First-principles data

compound & symmetry & functional & result \\
\hline
monoclinic FeTi₅N₆ & C2/m & r²SCAN & shear modulus of elasticity 183 GPa; tensile modulus 451 GPa; Poisson coefficient 0.24; density ρ 5.54 g/cc; bulk modulus −V(∂P/∂V) 284 GPa; universal anisotropic index 0.04 \\
orthorhombic TcBr₄ & Pbca & r2SCAN+rVV10 & shear modulus of elasticity 10.6 GPa; tensile modulus 26.0 GPa; Poisson coefficient 0.23; density ρ 4.83 g/cc; bulk modulus −V(∂P/∂V) 15.2 GPa; universal anisotropic index 0.82 \\
YIr4Sn6 & I-42m & r²SCAN & shear modulus of elasticity 60.9 GPa; tensile modulus 159 GPa; Poisson coefficient 0.31; density ρ 11 g/cc; bulk modulus −V(∂P/∂V) 137 GPa; universal anisotropic index 0.31 \\
orthorhombic La₄P₃Se & Cmmm & r2SCAN+rVV10 & shear modulus of elasticity 47.0 GPa; tensile modulus 118 GPa; Poisson coefficient 0.25; density ρ 5.45 g/cc; bulk modulus −V(∂P/∂V) 78.7 GPa; universal anisotropic index 0.95 \\
Ti2Ga3Al & Cmmm & r²SCAN & shear modulus of elasticity 78.3 GPa; tensile modulus 192 GPa; Poisson coefficient 0.23; density ρ 5.96 g/cc; bulk modulus −V(∂P/∂V) 117 GPa; universal anisotropic index 0.07 \\
orthorhombic Ba₆Ag₅ & Immm & r²SCAN & shear modulus of elasticity 10.0 GPa; tensile modulus 26.1 GPa; Poisson coefficient 0.30; density ρ 5.56 g/cc; bulk modulus −V(∂P/∂V) 21.7 GPa; universal anisotropic index 0.25 \\
tetragonal Ni₂PdPtSi₂ & P4mm & r²SCAN & shear modulus of elasticity 77.2 GPa; tensile modulus 207 GPa; Poisson coefficient 0.34; density ρ 10.4 g/cc; bulk modulus −V(∂P/∂V) 215 GPa; universal anisotropic index 0.48 \\
tetragonal RbNdTe₄ & P4/nbm & r2SCAN+rVV10 & shear modulus of elasticity 18.2 GPa; tensile modulus 45.4 GPa; Poisson coefficient 0.24; density ρ 5.65 g/cc; bulk modulus −V(∂P/∂V) 27.8 GPa; universal anisotropic index 1.2 \\
Fe7Al3 & C2/m & r²SCAN & shear modulus of elasticity 58.4 GPa; tensile modulus 155 GPa; Poisson coefficient 0.33; density ρ 6.36 g/cc; bulk modulus −V(∂P/∂V) 150 GPa; universal anisotropic index 5.4 \\
cubic V₃Zn₂N & P4₁32 & r²SCAN & shear modulus of elasticity 136 GPa; tensile modulus 336 GPa \\
monoclinic Ba₃Al₁₂S₂₀ & P2₁ & r²SCAN & shear modulus of elasticity 20 GPa; tensile modulus 51 GPa \\
monoclinic BaSrInWO₆ & C2/c & r2SCAN+U & shear modulus of elasticity 66.9 GPa; tensile modulus 176 GPa; Poisson coefficient 0.31; density ρ 7.45 g/cc; bulk modulus −V(∂P/∂V) 158 GPa; universal anisotropic index 0.07 \\